* MgHf4Te8 (space group R-3m): r²SCAN+rVV10 colour CIELAB (L*) 64, colour CIELAB (a*) 9, colour CIELAB (b*) 14, colour CIELAB (C*) 17
* Er-Ag-Sn compound ErAgSn (space group P6₃mc): r2SCAN colour CIELAB (L*) 80, colour CIELAB (a*) -1, colour CIELAB (b*) 8, colour CIELAB (C*) 8